DFT results

Compound	Symmetry	Method	Unit cell volume [Å³]	Number of formula units Z	Volume per atom [Å³]
Ni3Sb	No. 139	DFT (r2SCAN)	100.5	2	12.56